Simulation summary

When C₃O₂ (Cmce, orthorhombic) is calculated with r²SCAN+D3(BJ), the heat of formation is -0.30 eV per atom.
When chalcopyrite BeSiAs2 (I-42d) is calculated with DFT (r2SCAN), the heat of formation is -0.29 eV per atom.
When ordered SnTe₀.₅Se₀.₃₇₅S₀.₁₂₅ (R-3m, rhombohedral) is calculated with r²SCAN+rVV10, the heat of formation is -0.35 eV per atom.
When In₃O₆W (Cm, monoclinic) is calculated with DFT (r2SCAN), the heat of formation is -1.82 eV per atom.
When AcO₄Sb (P2₁/c, monoclinic) is calculated with DFT (r2SCAN), the heat of formation is -2.60 eV per atom.
We ran r²SCAN+rVV10 on ordered NiSeBr₀.₅Cl₀.₅ (Pmm2, orthorhombic) and found that its heat of formation is -0.52 eV per atom.
We ran SevenNet-l3i5 (machine-learned potential) on Hf₃S₃Se₂Te (P3m1, trigonal) (remark: doubtful: it includes the strain energy of another functional's geometry) and found that its heat of formation is -1.36 eV per atom.
When Mo4TaN4 (I4/m) is calculated with optB88-vdW (remark: doubtful: it includes the strain energy of another functional's geometry), the heat of formation is -0.58 eV per atom.
We ran DFT-LDA on Ba₃Bi₂N₇ (I4/mmm, tetragonal) (remark: doubtful: it includes the strain energy of another functional's geometry) and found that its heat of formation is 0.19 eV per atom.
When CaCu2GeSe4 (I-42m) is calculated with DFT (r2SCAN), the heat of formation is -0.72 eV per atom.
When As₂Hg (Fmmm, orthorhombic) is calculated with DFT (PBEsol), the heat of formation is 0.27 eV per atom.
When Pt₃ReSi₄Y₂ (P-4m2, tetragonal) is calculated with DFT (PBEsol), the heat of formation is -1.03 eV per atom.
When Bi₂CaRb₂Yb (P-4m2, tetragonal) is calculated with r²SCAN+rVV10, the heat of formation is -0.84 eV per atom.
When Ba₂BiO₆Ru (Fm-3m, cubic) is calculated with DFT (r2SCAN) (remark: not the ground state), the heat of formation is -2.08 eV per atom.
When Cr₂IrRh₅ (Pbam, orthorhombic) is calculated with DFT (r2SCAN), the heat of formation is -0.17 eV per atom.
We ran DFT (r2SCAN) on Cd₅HgSe₄Te₂ (P3m1, trigonal) and found that its heat of formation is -0.60 eV per atom.
We ran DFT (PBEsol) on Ca₂PbS₆SrZn₂ (Amm2, orthorhombic) and found that its heat of formation is -1.40 eV per atom.
We ran hybrid DFT (HSE06) on Ag₂AlSn (P4/mmm, tetragonal) (remark: doubtful: it includes the strain energy of another functional's geometry) and found that its heat of formation is 0.08 eV per atom.
When Hf₂In₃Mg (P4/mmm, tetragonal) is calculated with DFT-LDA, the heat of formation is -0.19 eV per atom.
When BiCuO₆V (P-1, triclinic) is calculated with r²SCAN+rVV10, the heat of formation is -1.55 eV per atom.
We ran r²SCAN+rVV10 on Ce₂ClH₂I₃ (P3m1, trigonal) and found that its heat of formation is -1.58 eV per atom.
When Fe3NiP3 (Pnma) is calculated with DFT (r2SCAN), the heat of formation is -0.37 eV per atom.
We ran PET-MAD-S 1.6 (machine-learned potential) on As₂CaCd₂ (P-3m1, trigonal) and found that its heat of formation is -0.75 eV per atom.
When AsLaPd (P-6m2, hexagonal) is calculated with DFT (r2SCAN), the heat of formation is -1.38 eV per atom.
When HfAu2 (I4/mmm) is calculated with rev-vdW-DF2, the heat of formation is -0.60 eV per atom.
When NbCoRu (C2/m) is calculated with DFT (r2SCAN), the heat of formation is -0.10 eV per atom.
When C₂H₂F₃KO₄S (P2₁/c, monoclinic) is calculated with r²SCAN+rVV10, the heat of formation is -1.45 eV per atom.
When LaY2Co2 (C2/c) is calculated with DFT (r2SCAN), the heat of formation is 0.02 eV per atom.
We ran DFT-LDA on CoCu₅Pt₄ (C2/m, monoclinic) (remark: doubtful: it includes the strain energy of another functional's geometry) and found that its heat of formation is -0.03 eV per atom.
We ran r²SCAN+rVV10 on CaCl₂H (C2/m, monoclinic) and found that its heat of formation is -2.07 eV per atom.
We ran DFT (r2SCAN) on Zn2Ge2P3Sb (C2) and found that its heat of formation is -0.19 eV per atom.
We ran DFT (r2SCAN) on GaLa₃Si₃ (Imm2, orthorhombic) and found that its heat of formation is -0.80 eV per atom.